Calculated properties

Ca3In (P6_3/mmc) by r2SCAN -> ΔE_hull 29 meV/atom, energy of cohesion 2.52 eV atom⁻¹, N(E_F) 0.31 per eV per atom, bare electronic specific heat coefficient γ 2.96 mJ/(mol K²), crystallographic density D_x 2.86 g/cm^3
SrGa3Al4 (P4/mmm) by r2SCAN -> ΔE_hull 46 meV/atom, energy of cohesion 3.32 eV atom⁻¹, N(E_F) 0.19 per eV per atom, bare electronic specific heat coefficient γ 3.52 mJ/(mol K²), crystallographic density D_x 4.17 g/cm^3
Ru2Cu7Al3 (I-4m2), +3% isotropic strain within the (001) plane by PBEsol+DMFT -> γ_el 17.74 mJ/(mol K²)
MgRh (C2/m) by r2SCAN -> ΔE_hull 52 meV/atom, energy of cohesion 3.99 eV atom⁻¹, N(E_F) 0.34 per eV per atom, bare electronic specific heat coefficient γ 1.62 mJ/(mol K²), crystallographic density D_x 6.93 g/cm^3